First-principles data

crystal, symmetry, system, functional, remark, result, observed
Sc₂PdGa, P4/mmm, -, r2SCAN, -, interband ε2 at 0.5 eV 31; interband ε2 at 0.75 eV 43; interband ε2 at 1 eV 37; interband ε2 at 1.25 eV 30; interband ε2 at 1.5 eV 23; interband ε2 at 2 eV 13, -
SrPdPt, Imma, "(101) surface, ending in Pt over Sr and, on the other side, ending in Sr over Pd2Pt", r2SCAN, -, average surface energy of the two slab faces 1.20 J/m^2; mean tensile surface stress averaged over in-plane directions 2.5 N/m, -
CaPuV2O8, I-4m2, -, r2SCAN, -, μ0M 0.29 T, -
Zr₆RhBi₂, P6̄2m, -, r2SCAN, -, D(EF) with spin-orbit interaction 0.61 per eV per atom, -
Al2SiTe, I-42d, electrons, HSE06+SOC, -, Seebeck coefficient at 300 K and a carrier concentration of 1e+18 cm⁻³ -483 uV/K; Seebeck coefficient at 300 K and a carrier concentration of 1e+19 cm⁻³ -288 uV/K; Seebeck coefficient at 300 K and a carrier concentration of 1e+20 cm⁻³ -119 uV/K; Seebeck coefficient at 300 K and a carrier concentration of 1e+21 cm⁻³ -33 uV/K, -
HfNbAg₂Ge₄, P4mm, -, r2SCAN, -, Re(ε) at 633 nm 1.2; imaginary part of the dielectric function at 633 nm 30, -
Tl₂ZnGeTe₄, I4̄2m, -, r2SCAN+rVV10, -, average partial charge on thallium by Bader partitioning 0.48 e; average partial charge on zinc by Bader partitioning 0.59 e; average partial charge on germanium by Bader partitioning 0.45 e; average partial charge on tellurium by Bader partitioning -0.50 e, -
perovskite YGaO3, Pnma, Ga on Y's site, r2SCAN with HSE06 band edges, further charges may be stable, zero-phonon line for hole capture in charge state -2 4.68 eV; lattice relaxation energy for hole capture by the -2 charge state 1.39 eV; avg. phonon energy (h⁺ capture at q = -2) 50 meV; lower bound on the Huang–Rhys factor S for hole capture in charge state -2 27.6; classical nonradiative hole-trapping barrier (defect charge -2 before capture) 1.95 eV; vertical emission energy for radiative hole capture by the -2 state 3.29 eV, -
CrSAt, Pmmn, -, r2SCAN+rVV10, -, "1L electron affinity 4.75 eV; net magnetisation M of the isolated layer 3 μB per formula unit; single-layer thickness (outermost atoms, center to center) 6.13 Å; bulk interlayer spacing 9.08 Å; shortest interlayer contact 4.22 Å", -
ZnCo2S4, Fd-3m, -, r2SCAN, -, electron polaron coupling constant α 0.103; electron polaron binding energy Ep 2.6 meV; polaron mass for electrons 0.71 m_e; hole Fröhlich parameter αh 0.214; polaron binding energy for holes 5.5 meV; polaronic hole mass 2.6 m_e, -
Sr₂Mn(BO₃)₂, R3̄m, -, r2SCAN+U, -, density 4.41 g cm⁻³, -
amorphous Ta2O5, -, "Mo on Ta's site, mean over sites", HSE06, this method failed its lab check; a learned potential made the glass, (1+/0) charge transition level above the VBM 2.86 eV; (1+/0) charge transition level below the CBM 2.02 eV; (0/1-) charge transition level above the VBM 3.59 eV; (0/1-) charge transition level below the CBM 1.30 eV; (1-/2-) charge transition level above the VBM 4.28 eV; (1-/2-) charge transition level below the CBM 0.61 eV, -
L12 ZrRh₃, -, (111) plane strained biaxially by +3.6%, HSE06, -, min. optical phonon freq. at Γ (imag. as negative) 131.3 cm^-1, -
Pb(NH₃)₂Br₂, C2/m, -, r2SCAN+rVV10, -, CBM effective mass 0.66 m_e, -
non-crystalline 63.4SiO₂·24.2Al₂O₃·12.4TiO₂, -, -, a learned potential, -, density 2.480 g cm⁻³; number of atoms per unit volume 71.622 atoms/nm³; mean coordination of the cations 4.175, -
Li₃AuO₃, P4₂/mnm, -, r2SCAN, -, average on-site force constant of Li 82 N/m; average on-site force constant of Au 458 N/m; average on-site force constant of O 200 N/m, -
Ga2AlPAs2, I-4m2, at 1 GPa, PBEsol, without LO-TO splitting, highest-frequency Γ mode without LO–TO splitting 392 cm^-1, -
Rb₂BaHg₂Se₄, C2/m, -, r2SCAN+rVV10 shifted to the HSE06 gap, -, calculated absorption onset relative to the band gap 0.07 eV; optical absorption edge at 10 μm⁻¹ (direct transitions only) 2.71 eV; 589 nm absorption coefficient due to k-conserving transitions 5.4 per μm; ideal solar cell efficiency for a 0.5 μm thick absorber with direct absorption only 26.8 %, -
Sc3OsC4, C2/m, holes, HSE06+SOC, -, maximum power factor per unit relaxation time (PF/τ) at 300 K 4.0 ×10¹⁰ W/(m K² s); maximum power factor per unit relaxation time (PF/τ) at 600 K 10 ×10¹⁰ W/(m K² s); maximum power factor per unit relaxation time (PF/τ) at 900 K 15 ×10¹⁰ W/(m K² s), -
chalcopyrite MgSiAs2, I-42d, As on Si's site, HSE06, -, (1+/0) charge transition level above the VBM 1.33 eV; (1+/0) charge transition level below the CBM 0.48 eV; (0/1-) charge transition level above the VBM 1.65 eV; (0/1-) charge transition level below the CBM 0.15 eV, -
LaRhAgSn₂, P4/nmm, -, r2SCAN, -, intensity reflection coefficient at 450 nm 40 %; intensity reflection coefficient at 550 nm 46 %; intensity reflection coefficient at 633 nm 48 %; intensity reflection coefficient at 650 nm 50 %, -
MnRh, Pm3̄m, "neutral Mn-site vacancy (V_Mn), supercell size: 32 atoms, chemical potential limit: Mn-rich", PET-OMat-S (machine-learned potential), -, formation enthalpy 2.1 eV, -
Ba₆InGaO₁₀, I4̄2m, (001) plane strained biaxially by +3%, CHGNet 0.3.0 (machine-learned potential), -, min. optical phonon freq. at Γ (imag. as negative) -66.51 cm^-1, -
Cs₂NaRhH₆, P3̄m1, -, r2SCAN, -, energy above the convex hull 0.0 meV per atom; cohesive energy of the solid 2.60 eV atom⁻¹; density 3.41 g cm⁻³, -
Sc₆MgTe₂, P6̄2m, -, r2SCAN, -, mean atoms-in-molecules (AIM) basin volume for Sc 17.2 Å^3; mean atoms-in-molecules (AIM) basin volume for Mg 31.5 Å^3; mean atoms-in-molecules (AIM) basin volume for Te 38.0 Å^3, -
La₃AuZn₃, Imm2, -, r2SCAN, -, hyperbolic window width 0.00 eV; mean imaginary dielectric constant ε₂ due to interband transitions at wavelengths of 800 to 2500 nm 49, -
La₃Pd₂PtSn₃, P6̄2m, -, r2SCAN, -, average partial charge on lanthanum by Bader partitioning 1.46 e; average partial charge on palladium by Bader partitioning -1.20 e; average partial charge on platinum by Bader partitioning -1.42 e; average partial charge on tin by Bader partitioning -0.18 e, -
CsGeCl₃, P2₁/c, -, r2SCAN+rVV10, -, density 3.22 g cm⁻³; energy relative to competing phases 11 meV per atom; cohesive energy of the solid 3.34 eV atom⁻¹, CsGeCl3 (hexagonal): density = 3.15 g/cm³ (298 K)
YRh₂InGe, P4/nmm, -, r2SCAN, -, cell volume per atom 19 A^3/atom, -
LuAg₂ScO₄, P3̄m1, -, HSE06, -, calculated direct gap Eg^dir 4.09 eV; calculated Eg (with SOC) 3.49 eV, -
BaInSiF, P4/nmm, -, BLYP, -, average DOS within approximately ±0.2 eV of the Fermi level 0.129 states/eV per atom, -
La₂Ni₂SnSiN₂, P2₁/m, 2/2 superlattice, r2SCAN+rVV10, -, formation energy from the elements -1.0 eV atom⁻¹, -